Calculated properties

Calculations on triclinic iron(II) pyroborate (Fe2B2O5) (No. 1) with r²SCAN+U yield an average QTAIM atomic volume of Fe of 10.6 Å3, an average QTAIM atomic volume of B of 1.5 Å3 and an average QTAIM atomic volume of O of 14.1 Å3.

Calculations on monoclinic Ca2 Ga1 Rh2 Sn3 (No. 8) with r²SCAN yield a L* value of 73, an a* coordinate in CIELAB color space of 0.00, a colour coordinate b* of 3 and a CIELAB chroma of 3.

With PBEsol+DMFT, we obtain for L12 VRh3 ((111) plane strained biaxially by +0.8%) a largest local d moment surviving at long times in the paramagnet of 0.150 μ_B, a maximum equal-time d-shell moment of 1.867 μ_B and an effective mass enhancement of 1.206.

With PET-OMat-S (machine-learned potential), we obtain for rhombohedral S12 Sc6 Te1 (No. 148) a softest optical mode frequency at q = 0 (negative if unstable) of 85.44 cm⁻¹.

Calculations on orthorhombic Au1 Cu1 K2 O4 (No. 38) (at the lattice parameters of Rb2CuAuO4) with r²SCAN yield a softest optical mode frequency at q = 0 (negative if unstable) of 62.69 cm⁻¹.

Calculations on Na4AlV3O8 (C2/m) with r²SCAN+U yield a nearest-neighbour Al–O distance of 1.95 Å, a nearest-neighbour V–O distance of 2.01 Å and a nearest-neighbour Na–O distance of 2.33 Å.

With r²SCAN+rVV10 with HSE06 band edges, we obtain for selenium on the tungsten site in orthorhombic ordered W0.5Mo0.5Se2 (No. 35) (remark: further charges may be stable) a (-1/0) acceptor level above the valence band of 0.72 eV, a (-1/0) acceptor level below the conduction band of 0.77 eV, a (-2/-1) double acceptor level above the valence band of 1.28 eV and a (-2/-1) double acceptor level below the conduction band of 0.22 eV.

With r²SCAN, we obtain for orthorhombic Co1 Cu1 La1 Y1 (No. 38) an EFG Vzz (La) of -4.85 ×10²¹ V/m², an asymmetry parameter of the electric field gradient at La of 0.10, an absolute value of the nuclear quadrupole coupling constant of lanthanum of 24.2 MHz, a position of the highest-frequency peak in the lanthanum NQR spectrum of 5.17 MHz, an EFG Vzz (Y) of 0.48 ×10²¹ V/m² and an asymmetry parameter of the electric field gradient at Y of 0.88.

Calculations on tetragonal Cd4 S1 Se2 Te1 (No. 121) with r²SCAN+SOC (remark: The undoped crystal's own electrons and holes change the coefficient by 10 μV/K or more up to 10¹⁸ per cm³ at 900 K, and the second set's often at heavier doping and lower temperature too. Those values hang on the gap, and on giving electrons and holes the same relaxation time. r2SCAN usually makes a gap too narrow. HSE06 gives these bands a gap of 1.43 eV) yield a Sa (undoped, 600 K) of -664 μV K⁻¹, a Sa (undoped, 900 K) of -443 μV K⁻¹, an undoped c-axis Seebeck coefficient at 600 K of -639 μV K⁻¹ and an undoped c-axis Seebeck coefficient at 900 K of -427 μV K⁻¹.

With r²SCAN+rVV10, we obtain for rhombohedral Ag1 Hg1 I1 Te1 (No. 160) a me* (DOS) of 0.045 m₀, a conduction band effective density of states Nc at 300 K of 2.4e+17 cm⁻³, an E_CB2 − E_CB1 of 1.99 eV, an effective mass (holes) of 0.49 m₀, a m*_DOS,h of 1.0 m₀ and an effective density of states in the valence band at 300 K of 2.5e+19 cm⁻³.

With r²SCAN+rVV10, we obtain for Fm-3m CoSi2(110) on C2/c VS4(010) a shortest nearest-neighbour distance across the interface of 2.07 Å and a potential step due to the interface dipole of 0.33 eV.

Calculations on tetragonal Ba1 Mg1 Zn3 (No. 131) with r²SCAN yield an electron occupation of the 5p subshell per barium atom of 6.0, a centroid of the occupied Ba 5p PDOS (EF = 0) of -13.65 eV, an electron occupation of the 3d subshell per zinc atom of 10 and a centroid of the occupied Zn 3d PDOS (EF = 0) of -7.28 eV.